r2SCAN meta-GGA run on monoclinic LaO₆Sr₂Ta(100) slab [P2₁/c, no. 14] (remark: on (100), next to La, O and Sr) finished: r2SCAN H₂(g) dissociative chemisorption barrier = 0.01 eV, kinetic barrier to dissociation of surface-bound H₂ with the r2SCAN meta-GGA = 0.13 eV, r2SCAN transition-state energy for H₂ dissociation = 0.01 eV